With r²SCAN+U, we obtain for SrMnO<sub>2</sub>I in Cmcm (T = 300 K) a lattice contribution to the thermal conductivity along a within one grain of size 100 nm of 2.5 W/(m K), a b-axis lattice thermal conductivity of a single 100 nm grain of 0.87 W/(m K) and a κ<sub>L</sub> ∥ c (within one 100 nm grain) of 6.8 W/(m K).